Simulation summary

* trigonal InAlTeO$_6$ (space group P$\bar{3}$1c), holes in the valence band: r²SCAN + spin-orbit coupling (remark: The holes are so heavy that they may hop rather than move in bands, which the calculation assumes) thermopower S with 1e+18 carriers/cm³ at 900 K 930 μV/K, thermopower S with 1e+19 carriers/cm³ at 900 K 731 μV/K, thermopower S with 1e+20 carriers/cm³ at 900 K 533 μV/K, thermopower S with 1e+21 carriers/cm³ at 900 K 334 μV/K
* rhombohedral Ag$_3$TiF$_7$ (space group R3m), holes in the valence band: r²SCAN + spin-orbit coupling (remark: The holes are so heavy that they may hop rather than move in bands, which the calculation assumes) thermopower S with 1e+18 carriers/cm³ at 900 K 917 μV/K, thermopower S with 1e+19 carriers/cm³ at 900 K 720 μV/K, thermopower S with 1e+20 carriers/cm³ at 900 K 522 μV/K, thermopower S with 1e+21 carriers/cm³ at 900 K 322 μV/K
* Ca2In2S5 (space group P-3m1), electrons: r²SCAN + spin-orbit coupling thermopower S with 1e+18 carriers/cm³ at 900 K -465 μV/K, thermopower S with 1e+19 carriers/cm³ at 900 K -272 μV/K, thermopower S with 1e+20 carriers/cm³ at 900 K -102 μV/K
* tetragonal Y$_2$MoSiO$_8$ (space group I$\bar{4}$), negative charge carriers (e⁻): HSE06 + spin-orbit coupling thermopower S with 1e+18 carriers/cm³ at 900 K -781 μV/K, thermopower S with 1e+19 carriers/cm³ at 900 K -583 μV/K, thermopower S with 1e+20 carriers/cm³ at 900 K -385 μV/K, thermopower S with 1e+21 carriers/cm³ at 900 K -188 μV/K
* monoclinic BaAs$_2$P (space group C2/m), holes in the valence band: r²SCAN + spin-orbit coupling (remark: The undoped crystal's own electrons and holes change the coefficient by 10 μV/K or more up to 10¹⁸ per cm³ at 600 K and up to 10¹⁹ at 900 K, and the second set's often at heavier doping and lower temperature too. Those values, of which some even have their sign reversed, hang on the gap, and on giving electrons and holes the same relaxation time. r2SCAN usually makes a gap too narrow. HSE06 gives these bands a gap of 0.91 eV) thermopower S with 1e+18 carriers/cm³ at 900 K -64 μV/K, thermopower S with 1e+19 carriers/cm³ at 900 K 365 μV/K, thermopower S with 1e+20 carriers/cm³ at 900 K 266 μV/K, thermopower S with 1e+21 carriers/cm³ at 900 K 115 μV/K
* orthorhombic Rb$_2$P$_3$ (space group Fmmm), holes in the valence band: r²SCAN + spin-orbit coupling (remark: The undoped crystal's own electrons and holes change the coefficient by 10 μV/K or more up to 10¹⁸ per cm³ at 900 K, and the second set's often at heavier doping and lower temperature too. Those values hang on the gap, and on giving electrons and holes the same relaxation time. r2SCAN usually makes a gap too narrow. HSE06 gives these bands a gap of 1.35 eV) thermopower S with 1e+18 carriers/cm³ at 900 K 519 μV/K, thermopower S with 1e+19 carriers/cm³ at 900 K 440 μV/K, thermopower S with 1e+20 carriers/cm³ at 900 K 250 μV/K, thermopower S with 1e+21 carriers/cm³ at 900 K 93 μV/K
* monoclinic Lu$_2$TiO$_5$ (space group C2/c), negative charge carriers (e⁻): HSE06 + spin-orbit coupling thermopower S with 1e+18 carriers/cm³ at 900 K -811 μV/K, thermopower S with 1e+19 carriers/cm³ at 900 K -613 μV/K, thermopower S with 1e+20 carriers/cm³ at 900 K -414 μV/K, thermopower S with 1e+21 carriers/cm³ at 900 K -218 μV/K
* CaSnSiO5 (space group C2/c), holes: r²SCAN + spin-orbit coupling thermopower S with 1e+18 carriers/cm³ at 900 K 793 μV/K, thermopower S with 1e+19 carriers/cm³ at 900 K 594 μV/K, thermopower S with 1e+20 carriers/cm³ at 900 K 396 μV/K, thermopower S with 1e+21 carriers/cm³ at 900 K 195 μV/K
* rhombohedral BiInS$_2$ (space group R$\bar{3}$m), negative charge carriers (e⁻): HSE06 + spin-orbit coupling thermopower S with 1e+18 carriers/cm³ at 900 K -5 μV/K, thermopower S with 1e+19 carriers/cm³ at 900 K -5 μV/K, thermopower S with 1e+20 carriers/cm³ at 900 K -5 μV/K, thermopower S with 1e+21 carriers/cm³ at 900 K -4 μV/K
* Au2S (space group Pn-3m), holes: HSE06 + spin-orbit coupling thermopower S with 1e+18 carriers/cm³ at 900 K 620 μV/K, thermopower S with 1e+19 carriers/cm³ at 900 K 424 μV/K, thermopower S with 1e+20 carriers/cm³ at 900 K 243 μV/K, thermopower S with 1e+21 carriers/cm³ at 900 K 128 μV/K
* triclinic Rb$_2$H$_7$P$_3$O$_9$ (space group P$\bar{1}$), holes in the valence band: HSE06 + spin-orbit coupling (remark: The holes are so heavy that they may hop rather than move in bands, which the calculation assumes) thermopower S with 1e+18 carriers/cm³ at 900 K 837 μV/K, thermopower S with 1e+19 carriers/cm³ at 900 K 639 μV/K, thermopower S with 1e+20 carriers/cm³ at 900 K 440 μV/K, thermopower S with 1e+21 carriers/cm³ at 900 K 240 μV/K
* monoclinic NaZnZr$_2$F$_{11}$ (space group C2/m), negative charge carriers (e⁻): HSE06 + spin-orbit coupling (remark: The electrons are so heavy that they may hop rather than move in bands, which the calculation assumes) thermopower S with 1e+18 carriers/cm³ at 900 K -802 μV/K, thermopower S with 1e+19 carriers/cm³ at 900 K -604 μV/K, thermopower S with 1e+20 carriers/cm³ at 900 K -405 μV/K, thermopower S with 1e+21 carriers/cm³ at 900 K -199 μV/K
* tetragonal CdGa$_2$SnAs$_4$ (space group I$\bar{4}$2m), holes in the valence band: HSE06 + spin-orbit coupling thermopower S with 1e+18 carriers/cm³ at 900 K 312 μV/K, thermopower S with 1e+19 carriers/cm³ at 900 K 417 μV/K, thermopower S with 1e+20 carriers/cm³ at 900 K 240 μV/K, thermopower S with 1e+21 carriers/cm³ at 900 K 106 μV/K
* orthorhombic Ga$_2$SnO$_4$ (space group Ama2), holes in the valence band: HSE06 + spin-orbit coupling thermopower S with 1e+18 carriers/cm³ at 900 K 814 μV/K, thermopower S with 1e+19 carriers/cm³ at 900 K 616 μV/K, thermopower S with 1e+20 carriers/cm³ at 900 K 417 μV/K, thermopower S with 1e+21 carriers/cm³ at 900 K 219 μV/K
* monoclinic Dy$_2$O$_3$, negative charge carriers (e⁻): r²SCAN + spin-orbit coupling thermopower S with 1e+18 carriers/cm³ at 900 K -671 μV/K, thermopower S with 1e+19 carriers/cm³ at 900 K -473 μV/K, thermopower S with 1e+20 carriers/cm³ at 900 K -280 μV/K, thermopower S with 1e+21 carriers/cm³ at 900 K -120 μV/K
* tetragonal Cu$_2$MgSnSe$_4$ (space group I$\bar{4}$), holes in the valence band: HSE06 + spin-orbit coupling thermopower S with 1e+18 carriers/cm³ at 900 K 625 μV/K, thermopower S with 1e+19 carriers/cm³ at 900 K 517 μV/K, thermopower S with 1e+20 carriers/cm³ at 900 K 325 μV/K, thermopower S with 1e+21 carriers/cm³ at 900 K 155 μV/K
* BaTeS3 (space group Pnma), holes: HSE06 + spin-orbit coupling thermopower S with 1e+18 carriers/cm³ at 900 K 754 μV/K, thermopower S with 1e+19 carriers/cm³ at 900 K 556 μV/K, thermopower S with 1e+20 carriers/cm³ at 900 K 359 μV/K, thermopower S with 1e+21 carriers/cm³ at 900 K 169 μV/K
* tetragonal Li$_2$(BF$_4$)F (space group I4$_1$/amd), negative charge carriers (e⁻): r²SCAN + spin-orbit coupling thermopower S with 1e+18 carriers/cm³ at 900 K -592 μV/K, thermopower S with 1e+19 carriers/cm³ at 900 K -395 μV/K, thermopower S with 1e+20 carriers/cm³ at 900 K -205 μV/K, thermopower S with 1e+21 carriers/cm³ at 900 K -66 μV/K
* beta-MoGe2 (space group I4/mmm), holes: r²SCAN + spin-orbit coupling (remark: The undoped crystal's own electrons and holes change the coefficient by 10 μV/K or more up to 10²⁰ per cm³ at 300 K, up to 10²¹ at 600 K and up to 10²¹ at 900 K, and the second set's often at heavier doping and lower temperature too. Those values, of which some even have their sign reversed, hang on the overlap, and on giving electrons and holes the same relaxation time. HSE06 gives these bands no gap) thermopower S with 1e+18 carriers/cm³ at 900 K -32 μV/K, thermopower S with 1e+19 carriers/cm³ at 900 K -32 μV/K, thermopower S with 1e+20 carriers/cm³ at 900 K -28 μV/K, thermopower S with 1e+21 carriers/cm³ at 900 K 11 μV/K
* monoclinic MgBe$_2$Se$_3$ (space group Cc), holes in the valence band: r²SCAN + spin-orbit coupling thermopower S with 1e+18 carriers/cm³ at 900 K 698 μV/K, thermopower S with 1e+19 carriers/cm³ at 900 K 500 μV/K, thermopower S with 1e+20 carriers/cm³ at 900 K 306 μV/K, thermopower S with 1e+21 carriers/cm³ at 900 K 136 μV/K
* orthorhombic CdSiN$_2$ (space group Pna2$_1$), holes in the valence band: HSE06 + spin-orbit coupling thermopower S with 1e+18 carriers/cm³ at 900 K 751 μV/K, thermopower S with 1e+19 carriers/cm³ at 900 K 553 μV/K, thermopower S with 1e+20 carriers/cm³ at 900 K 356 μV/K, thermopower S with 1e+21 carriers/cm³ at 900 K 171 μV/K
* Pd3Bi2Se2 (space group C2/m), electrons: r²SCAN + spin-orbit coupling (remark: The undoped crystal's own electrons and holes change the coefficient by 10 μV/K or more up to 10²¹ per cm³ at 300 K, up to 10²¹ at 600 K and up to 10²¹ at 900 K, and the second set's often at heavier doping and lower temperature too. Those values hang on the overlap, and on giving electrons and holes the same relaxation time. r2SCAN can close a real gap. HSE06 gives these bands no gap) thermopower S with 1e+18 carriers/cm³ at 900 K -13 μV/K, thermopower S with 1e+19 carriers/cm³ at 900 K -13 μV/K, thermopower S with 1e+20 carriers/cm³ at 900 K -13 μV/K, thermopower S with 1e+21 carriers/cm³ at 900 K -6 μV/K
* cubic ZnBe$_3$Te$_4$ (space group P$\bar{4}$3m), holes in the valence band: r²SCAN + spin-orbit coupling thermopower S with 1e+18 carriers/cm³ at 900 K 607 μV/K, thermopower S with 1e+19 carriers/cm³ at 900 K 409 μV/K, thermopower S with 1e+20 carriers/cm³ at 900 K 221 μV/K, thermopower S with 1e+21 carriers/cm³ at 900 K 85 μV/K
* trigonal Tb$_2$O$_2$S (space group P$\bar{3}$m1), negative charge carriers (e⁻): HSE06 hybrid DFT thermopower S with 1e+18 carriers/cm³ at 900 K -648 μV/K, thermopower S with 1e+19 carriers/cm³ at 900 K -450 μV/K, thermopower S with 1e+20 carriers/cm³ at 900 K -259 μV/K, thermopower S with 1e+21 carriers/cm³ at 900 K -110 μV/K